Computed values

monoclinic yttrium palladium silicide (Y$_2$PdSi$_2$) [C2/m, monoclinic] was studied in r2SCAN meta-GGA, where its elastic constant C$_{46}$ equals 7.5 GPa.